First-principles data

compound; symmetry; case; method; result
Ba2CdAsBi; No. 36; Si substitutional on As, 1/6 substitution; SG4; energy of substitution 1.92 eV
WCd2MgO6; No. 146; -; GGA-PBEsol; lowest zone-center optical phonon frequency (negative if imaginary) 39.24 1/cm
AgMnO2; C2/m; at 600 K; r²SCAN+U; "frequency below which phonons contribute 50% of κ_L 90 1/cm; frequency below which phonons contribute 90% of κ_L 283 1/cm"
K2Fe(SO4)2·2H2O; No. 2; -; r²SCAN+U shifted to the HSE06 gap; "long-wavelength index of refraction 1.58; clamped-ion dielectric permittivity ε(∞) 2.50; n(589 nm) 1.59; static electronic birefringence 0.022; birefringence value (Δn) at λ = 589 nm 0.023; Abbe number V_d 70"